DFT results

r²SCAN with HSE06's shift predicts that non-crystalline Ge40S21Te21Se18 (remark: a learned potential made the glass) has a refractive index n at λ = 1550 nm of 3.263.
r²SCAN with HSE06's shift predicts that non-crystalline Ge27Si20Te53 (remark: a learned potential made the glass) has a refractive index n at λ = 1550 nm of 3.884.
r²SCAN with HSE06's shift gives non-crystalline Ge35Ga18Te26Se21 (remark: a learned potential made the glass) a refractive index n at λ = 1550 nm of 3.983.
r²SCAN with HSE06's shift gives non-crystalline As29In17Se54 (remark: a learned potential made the glass) a refractive index n at λ = 1550 nm of 2.957.
r²SCAN with HSE06's shift gives non-crystalline As18Te52S30 (remark: a learned potential made the glass) a refractive index n at λ = 1550 nm of 3.715.
r²SCAN with HSE06's shift predicts that non-crystalline As48Te52 (remark: a learned potential made the glass) has a refractive index n at λ = 1550 nm of 4.570.
r²SCAN with HSE06's shift predicts that non-crystalline As49Te30Se21 (remark: a learned potential made the glass) has a refractive index n at λ = 1550 nm of 3.607.
r²SCAN with HSE06's shift gives non-crystalline Ge36Se32Te32 (remark: a learned potential made the glass) a refractive index n at λ = 1550 nm of 3.308.
r²SCAN with HSE06's shift predicts that non-crystalline Sb37Ge31Se32 (remark: a learned potential made the glass) has a refractive index n at λ = 1550 nm of 4.798.
r²SCAN with HSE06's shift gives non-crystalline Ge35Sb14Se51 (remark: a learned potential made the glass) a refractive index n at λ = 1550 nm of 3.475.
r²SCAN with HSE06's shift gives non-crystalline As30Ge6Se47Te17 (remark: a learned potential made the glass) a refractive index n at λ = 1550 nm of 3.060.
r²SCAN with HSE06's shift predicts that non-crystalline As23Si15Te62 (remark: a learned potential made the glass) has a refractive index n at λ = 1550 nm of 3.922.